{"compound": "tetragonal Al2BeTe4", "space_group": "I-42m, No. 121", "method": "HSE06+D3", "magnetic moment [μB per formula unit]": 0.00}
{"compound": "tetragonal MnRu", "space_group": "P4/mmm, No. 123", "method": "PBEsol+SOC", "magnetic moment [μB per formula unit]": 0.00}
{"compound": "tetragonal AlFe2", "space_group": "I4/mcm, No. 140", "method": "DFT-LDA", "remark": "another spin order may be lower", "magnetic moment [μB per formula unit]": 4.09}
{"compound": "Au4MnNiGe2S8", "space_group": "Amm2", "method": "r²SCAN", "remark": "another spin order may be lower", "magnetic moment [μB per formula unit]": 5.73}
{"compound": "cubic GaMn4Hf", "space_group": "F-43m, No. 216", "method": "r²SCAN", "magnetic moment [μB per formula unit]": 0.00}
{"compound": "rhombohedral AgSbTeSe", "space_group": "R3m, No. 160", "method": "r2SCAN+rVV10", "magnetic moment [μB per formula unit]": 0.00}
{"compound": "trigonal As2Te", "space_group": "P-3m1, No. 164", "method": "optB86b-vdW", "magnetic moment [μB per formula unit]": 0.00}
{"compound": "orthorhombic Pr2LiSe3H", "space_group": "Immm, No. 71", "method": "PBEsol+SOC", "remark": "another spin order may be lower", "magnetic moment [μB per formula unit]": 3.91}
{"compound": "trigonal Ir2BaO6", "space_group": "P-31m, No. 162", "method": "r²SCAN", "magnetic moment [μB per formula unit]": 0.00}
{"compound": "rhombohedral SnTl2SeS", "space_group": "R3m, No. 160", "method": "r2SCAN+rVV10", "magnetic moment [μB per formula unit]": 0.00}
{"compound": "tetragonal SnTa3", "space_group": "P4/nmm, No. 129", "method": "r²SCAN", "magnetic moment [μB per formula unit]": 0.00}
{"compound": "tetragonal Nb8Rb3O12", "space_group": "I4/mmm, No. 139", "method": "r²SCAN", "magnetic moment [μB per formula unit]": 0.00}